[HSE06 hybrid DFT] Bi₂O₂S [Pnnm, orthorhombic] (remark: without LO-TO splitting): ω_max(Γ) = 565 cm-1
[r2SCAN meta-GGA] CaGa₂Al₂ [I4/mmm, tetragonal]: mean imaginary part of the interband dielectric function from 800 to 2500 nm = 19
[HSE06 hybrid DFT] PdP2O6 [Pmna], (001) surface, ending in half a plane of O over 2 O and PdP2, from the bulk band edges: conduction band minimum below the vacuum level = 5.41 eV
[vdW-DF] FeCo₂Al₄ [I4/mmm, tetragonal]: mean density of states in a window of roughly ±0.2 eV centred on E_F = 0.412 states/eV per atom, spin polarisation near the Fermi level = 9.81 %, maximum spin magnetic moment on a single atom = 0.233 μB